Simulation summary

* Sr2Pd5Au5 (No. 47): r²SCAN mean Bader charge (Sr) 1.50 e, mean Bader charge (Pd) -0.21 e, mean Bader charge (Au) -0.39 e
* Ba2YSe3 (No. 12): r²SCAN+rVV10 permittivity at 633 nm (ε1) 2.5, permittivity at 633 nm (ε2) 0.42
* LiBa2IO6 (Fm-3m): r²SCAN net moment 0.00 μB/atom
* In3Ti2N5 (No. 147): r²SCAN calculated band gap 0.00 eV
* rutile titanium dioxide (No. 136): GLLB-SC calculated excess of the least direct gap over the band gap in GLLB-SC 0.00 eV
* V2O3F (No. 38), at 600 kelvin: r²SCAN+U median free path (heat carriers) 9.8 nm, median speed (heat carriers) 4.0 km/s, median lifetime (heat carriers) 2.2 ps
* Sc2InAlN4 (No. 156): AM05 mean electronic relative permittivity 6.390, long-wavelength refractive index (mean over directions) 2.528, birefringence (extraordinary less ordinary index) 0.065
* Cmcm CrB (010)/F-43m BP (100) Schottky contact: r²SCAN+rVV10 with HSE06 band edges (remark: this method failed a lab check: a barrier's change between two metals on one substrate) electron barrier 0.954 eV, hole barrier 0.996 eV